Compound & Space group & Theory & Result \\
\hline
Ho$_{2}$Be$_{2}$SiO$_{7}$ & No. 113 & r²SCAN & rms displacement along one axis at 0 K (Ho) 0.030 Å; rms displacement along one axis at 0 K (Be) 0.056 Å; rms displacement along one axis at 0 K (Si) 0.038 Å; rms displacement along one axis at 0 K (O) 0.052 Å \\
SrCaSb & No. 139 & r²SCAN+rVV10 & rms displacement along one axis at 0 K (Sr) 0.047 Å; rms displacement along one axis at 0 K (Ca) 0.055 Å; rms displacement along one axis at 0 K (Sb) 0.041 Å \\
LiB$_{6}$C & No. 38 & r²SCAN & rms displacement along one axis at 0 K (Li) 0.083 Å; rms displacement along one axis at 0 K (B) 0.050 Å; rms displacement along one axis at 0 K (C) 0.047 Å \\